DFT results

We ran PET-MAD-S 1.6 (machine-learned potential) on CdHg4Se3STe (C2221) and found that its unit cell volume is 1197 Å³ and its number of formula units Z is 4. When FeSbO2F4 (Cc) is calculated with r2SCAN+U, the unit cell volume (Z = 4) is 561.6 Å³. We ran PBEsol on Ti2Al3Ir3 (R-3m) and found that its unit-cell volume (hexagonal axes) is 701.4 Å³ and its number of atoms in the cell is 48. We ran rVV10+U on scheelite-type strontium molybdate(VI) (I41/a) and found that its unit-cell volume is 357.0 Å³, its number of atoms in the cell is 24 and its volume per atom is 14.88 Å³. When Cs4SnGeBr12 (R-3m) is calculated with SevenNet-0 (machine-learned potential), the unit cell volume (hexagonal axes) is 2083 Å³ and the number of atoms in the cell is 54. We ran rVV10 on indium(III) nitride (F-43m) and found that its cell volume is 130.9 Å³, its number of atoms in the cell is 8 and its volume per atom is 16.36 Å³. We ran PBEsol on InAl3AsP3 (R3m) and found that its cell volume (hexagonal axes) is 533.1 Å³ and its number of atoms in the cell is 24. When MgNiGa5 (P4/mmm) is calculated with r²SCAN, the cell volume is 113.7 Å³ and the number of formula units Z is 1. When WNb5 (P2/m) is calculated with PBEsol, the conventional cell volume (Z = 1) is 102.5 Å³ and the volume per atom is 17.09 Å³. We ran r2SCANh on Bi7In8GaO24 (P1) and found that its volume of the conventional unit cell (Z = 1) is 553.2 Å³ and its volume per atom is 13.83 Å³. When alpha-Ta5Si3 (I4/mcm) is calculated with PBE+D3, the cell volume is 498.2 Å³ and the number of atoms in the cell is 32. We ran PBE on manganese(II) titanate (R3c) and found that its unit-cell volume (hexagonal axes) is 325.2 Å³ and its number of formula units Z is 6. We ran r²SCAN on VAl (Cmmm) and found that its unit cell volume is 56.13 Å³ and its number of formula units Z is 2. We ran MACE-MPA-0 (machine-learned potential) on Ni9Hf4Ti5 (P31m) and found that its cell volume V is 266.5 Å³ and its number of formula units Z is 1. When niobium(IV) carbide (P-6m2) is calculated with MACE-MPA-0 (machine-learned potential), the volume of the unit cell (Z = 1) is 23.52 Å³. We ran TM on Sc4NSe3 (Cmmm) and found that its unit-cell volume is 286.3 Å³, its number of formula units Z is 2 and its volume per atom is 17.89 Å³. When L12 YPt3 (Pm-3m) is calculated with LDA, the volume of the unit cell is 65.34 Å³ and the number of formula units Z is 1. When Bi2RuNiO6 (P4/mmm) is calculated with r²SCAN, the unit-cell volume is 119.1 Å³ and the number of formula units Z is 1. We ran PET-OMAD-S+D3(BJ) (machine-learned potential) on AlSCl (P3m1) and found that its unit cell volume is 66.02 Å³, its number of formula units Z is 1 and its volume per atom is 22.01 Å³. We ran PBE on t-hafnium dioxide and found that its unit cell volume is 66.80 Å³, its number of formula units Z is 2 and its volume per atom is 11.13 Å³. We ran r²SCAN on GePb2Te3 (P-3m1) and found that its unit cell volume (Z = 1) is 192.1 Å³. We ran r²SCAN on ZnCoSe2 (P-4m2) and found that its unit cell volume (4 atoms) is 87.96 Å³. We ran PBE+U on Cd2MnGeO5 (P4/nmm) and found that its unit-cell volume (Z = 2) is 247.5 Å³. We ran SevenNet-0 (machine-learned potential) on Be3PAs (Pmm2) and found that its unit cell volume is 68.91 Å³ and its number of formula units Z is 1. We ran PBEsol on RbK(BF4)F (P3m1) and found that its volume of the conventional unit cell is 127.8 Å³ and its number of formula units Z is 1. When Sc2SbSe (P4/mmm) is calculated with MACE-MPA-0 (machine-learned potential), the conventional cell volume is 92.67 Å³, the number of formula units Z is 1 and the volume per atom is 23.17 Å³. We ran r²SCAN on CsNaHg2F6 (Pmc21) and found that its conventional cell volume (20 atoms) is 344.6 Å³. We ran r2SCAN+rVV10 on ZrNbRu2Co2 (Imm2) and found that its volume of the unit cell is 171.4 Å³ and its number of atoms in the cell is 12. We ran SevenNet-l3i5 (machine-learned potential) on In4AlPSb4 (R3m) and found that its unit cell volume (hexagonal axes, 30 atoms) is 990.2 Å³ and its volume per atom is 33.01 Å³. We ran PET-MAD-S 1.6 (machine-learned potential) on MgCdCu (P4/nmm) and found that its cell volume is 103.7 Å³ and its number of atoms in the cell is 6. We ran r²SCAN on SrSc2TiO6 (R32) and found that its volume of the unit cell (hexagonal axes) is 380.5 Å³ and its number of formula units Z is 3. We ran PBEsol on scandium orthophosphate (I-4) and found that its volume of the unit cell (12 atoms) is 260.0 Å³ and its volume per atom is 21.67 Å³.